DFT results

Calculations on tetragonal Ni9Fe2Ta (P4/mmm, tetragonal) with r2SCAN meta-GGA yield a resistivity–mean free path product along the worst axis of 155 ×10⁻¹⁶ Ω m².